Boltzmann transport at a constant relaxation time (r2SCAN's bands fitted to HSE06's, with spin-orbit coupling) predicts that RbCu3O2 in P-3m1 (temperature: 600, bands: hse06, doping: 21) has a Seebeck coefficient with 10²¹ electrons per cm³ at 600 K from the bands alone of -124 μV/K, a conductivity mass with 10²¹ electrons per cm³ at 600 K of 1.20 mₑ, a complexity factor with 10²¹ electrons per cm³ at 600 K of 2.7, a peak power factor with electrons at 600 K for 10 fs of 36.0 μW/(cm K²), a peak power factor with electrons at 600 K for 10 fs along the best axis of 40.6 μW/(cm K²) and a ratio of the best axis's peak power factor with electrons at 600 K to the worst axis's at that doping of 1.4.